DFT results

formula  symmetry  method  formation energy from the elements [eV per atom]
monoclinic BaTaNbO6  P2  r2SCAN meta-GGA  -3.19